First-principles data

Within r2SCAN+rVV10, a CrSb(10-10)/LiF(100) stack is found to have a minimum interfacial distance of 3.13 Å and an interfacial dipole energy of 0.465 eV. Within r2SCAN+rVV10, a ScB₁₂(111)/CoAl(111) stack is found to have a minimum interfacial distance of 1.94 Å.